{"formula": "I-copper tungsten sulfide", "sg": "I4̄2m, #121", "xc": "r²SCAN+rVV10", "net moment [μB/formula unit]": 0.00}
{"formula": "Mn2CoGa", "sg": "P4mm", "xc": "DFT (LDA)", "remark": "another spin order may be lower", "magnetic moment [μB per formula unit]": 6.60}